DFT results

Compound, Space group, Theory, Hole mass in the heaviest direction [m_e], Hole density of states mass [m_e], Effective density of valence states at 300 K [per cm³]
CuGePS, R3m, HSE06+SOC, 1.1, 0.96, 2.4e+19